Calculated properties

Formula  Symmetry  Method  Result
monoclinic Rh₃Pd₂Pt₃  C2/m, monoclinic  r2SCAN meta-GGA  mean Bader atomic volume of rhodium 13.9 Å^3; mean Bader atomic volume of palladium 14.0 Å^3; mean Bader atomic volume of platinum 15.9 Å^3
Pt2AgZn3  P4/mmm  r2SCAN meta-GGA  electric field gradient Vzz at Ag 4.23 ×10²¹ V/m²; ηQ(Ag) 0.00